First-principles data

crystal & functional & result \\
\hline
Ge(110) covered by ScAl$_{3}$N$_{4}$(010) [wurtzite (11-20)] & r2SCAN+rVV10 with HSE06 band edges & E$_{v}$(ScAl$_{3}$N$_{4}$) - E$_{v}$(Ge) -2.95 eV; E$_{c}$(ScAl$_{3}$N$_{4}$) - E$_{c}$(Ge) 1.42 eV \\
ZnTe(110) covered by La$_{2}$SiO$_{5}$(010) & r2SCAN+rVV10 with HSE06 band edges & E$_{v}$(La$_{2}$SiO$_{5}$) - E$_{v}$(ZnTe) -2.11 eV; E$_{c}$(La$_{2}$SiO$_{5}$) - E$_{c}$(ZnTe) 2.10 eV \\
ScAl$_{3}$N$_{4}$(010) [wurtzite (11-20)] covered by Ta$_{3}$N$_{5}$(110) & r2SCAN+rVV10 with HSE06 band edges & E$_{v}$(Ta$_{3}$N$_{5}$) - E$_{v}$(ScAl$_{3}$N$_{4}$) 1.07 eV; E$_{c}$(Ta$_{3}$N$_{5}$) - E$_{c}$(ScAl$_{3}$N$_{4}$) -1.74 eV \\
P212121 BeO2H2(001) on Fm-3m NaCl(100) & r2SCAN+rVV10 with HSE06 band edges & E$_{v}$(BeO$_{2}$H$_{2}$) - E$_{v}$(NaCl) -1.06 eV; E$_{c}$(BeO$_{2}$H$_{2}$) - E$_{c}$(NaCl) -0.142 eV \\